r2SCAN+U shifted to the HSE06 gap gives CaIrO3-type NaCoF3 a refractive index n along [100] at λ = 589 nm of 1.49, a n (E ∥ b, λ = 589 nm) of 1.48 and a refractive index nc at 589 nm of 1.49. In the lab, NaCoF3 (Pnma) shows a refractive index of 1.455 (at 589 nm). M11 predicts that Ca2ScTaO6 (R-3, rhombohedral) has a computed energy band gap of 10.98 eV. vdW-DF gives a (110)-oriented SnSiGe2 surface (Imm2, orthorhombic) (film thickness: 7.8 Å, termination: H) an E_vac − E_VBM of 4.99 eV. mBJ gives PbRuO3 (P21/m) (at 6 GPa) a computed energy band gap of 0.49 eV. r2SCAN+rVV10 predicts that CrTc2O8 (C2/m, monoclinic) has a bulk interlayer spacing of 5.56 angstrom and a min. interlayer contact length of 2.80 angstrom. r2SCAN predicts that Au4GaBi (C2/m) has a magnitude of the Bi quadrupole coupling constant of 203 MHz and a highest-frequency Bi NQR line of 33.2 MHz. r2SCAN+rVV10 predicts that a (010)-oriented Sc2VO5 surface (Cmc21, orthorhombic) has a surface energy per unit area of 1.15 J m-2. r2SCAN+U predicts that MgCr2(PO4)2 (P-1, triclinic) has a volume of 11.6 Å³/atom. HSE06+D3(BJ) predicts that Sn2SSe3 (C2/m, monoclinic) has a computed smallest direct gap of 1.290 eV. PBEsol gives BaAuGe2 (Cmcm) a volume of 24.1 Å³/atom. r2SCAN+rVV10 gives LiTl2CuTe2 (Ibam) a band center ε_5s − E_VBM of occupied Te states of -11.03 eV, a Te 5p orbital occupancy per atom of 4.7 and a band center ε_5p − E_VBM of occupied Te states of -2.40 eV. r2SCAN gives Pd3Pb (Pm-3m) a stiffness coefficient c11 of 196 GPa, a stiffness coefficient c12 of 121 GPa and a stiffness coefficient c44 of 59.9 GPa. r2SCAN+U gives Cu3Cr4O12 (Im-3, cubic) a Fermi-level DOS projected onto Cu 3d orbitals (per eV per Cu atom) of 0.018, a Fermi-level DOS projected onto Cr 3d orbitals (per eV per Cr atom) of 0.46 and a Fermi-level DOS projected onto O 2p orbitals (per eV per O atom) of 0.18. PBE0 predicts that C on O's site next to interstitial Li in alpha-quartz SiO2 (P3221) has a pairing energy (C(O)′ + Li(i)^• → (C(O)–Li(i))^×, > 0 is attractive) of 1.70 eV and a pairing energy (C(O)′′ + Li(i)^• → (C(O)–Li(i))′, > 0 is attractive) of 3.05 eV. r2SCAN with hybrid band edges gives the a-P0.5Si0.5O1.64N0.41/GaN heterojunction (remark: a learned potential made the glass; this method failed a lab check: barrier for electrons) a conduction band offset (P0.5Si0.5O1.64N0.41 minus GaN) of 4.15 eV. r2SCAN with spin–orbit coupling gives PbYF5 (C2/c, monoclinic) a spin splitting of the valence band of 0.00 meV, a k-linear spin-splitting coefficient of the valence band of 0.00 eV Å, a conduction-band spin splitting Δc of 0.00 meV and a SOC-induced spin-splitting parameter α (conduction band) of 0.00 eV Å.